Calculated properties

## AlSb3Sr3 (space group #64)
r²SCAN+rVV10 results
single-crystal elastic constant C11: 70.0 GPa
single-crystal elastic constant C12: 22.9 GPa
single-crystal elastic constant C13: 18.5 GPa
single-crystal elastic constant C22: 68.2 GPa
single-crystal elastic constant C23: 24.3 GPa
single-crystal elastic constant C33: 79.3 GPa

## BSe (boron monoselenide) (space group #42)
r²SCAN+rVV10 results
remark: elastically unstable
single-crystal elastic constant C11: 262 GPa
single-crystal elastic constant C12: 9.1 GPa
single-crystal elastic constant C13: 39.2 GPa
single-crystal elastic constant C22: 33.7 GPa
single-crystal elastic constant C23: 2.1 GPa
single-crystal elastic constant C33: 263 GPa

## Al2Ba2S5 (space group #15)
r²SCAN+rVV10 results
single-crystal elastic constant C44: 20.0 GPa
single-crystal elastic constant C55: 21.7 GPa
single-crystal elastic constant C66: 26.6 GPa
single-crystal elastic constant C15: -9.0 GPa
single-crystal elastic constant C25: 2.1 GPa
single-crystal elastic constant C35: -2.3 GPa

## DyZn3 (space group #62)
r2SCAN results
single-crystal elastic constant C44: 44.8 GPa
single-crystal elastic constant C55: 48.0 GPa
single-crystal elastic constant C66: 62.8 GPa

## Y2MgIr4Si3 (space group P-4m2)
r2SCAN results
single-crystal elastic constant C11: 223 GPa
single-crystal elastic constant C12: 167 GPa
single-crystal elastic constant C13: 134 GPa
single-crystal elastic constant C33: 224 GPa
single-crystal elastic constant C44: 56.5 GPa
single-crystal elastic constant C66: 85.5 GPa

## S6Sb3Sc (space group #11)
r²SCAN+rVV10 results
single-crystal elastic constant C46: 10.0 GPa

## HfLa2P4Zr (space group #10)
r2SCAN results
single-crystal elastic constant C11: 183 GPa
single-crystal elastic constant C12: 52.3 GPa
single-crystal elastic constant C13: 76.9 GPa
single-crystal elastic constant C22: 183 GPa
single-crystal elastic constant C23: 77.3 GPa
single-crystal elastic constant C33: 183 GPa

## monoclinic hafnium molybdate (space group #15)
r2SCAN results
single-crystal elastic constant C44: 52.1 GPa
single-crystal elastic constant C55: 50.8 GPa
single-crystal elastic constant C66: 75.1 GPa
single-crystal elastic constant C15: 7.3 GPa
single-crystal elastic constant C25: 20.1 GPa
single-crystal elastic constant C35: -2.9 GPa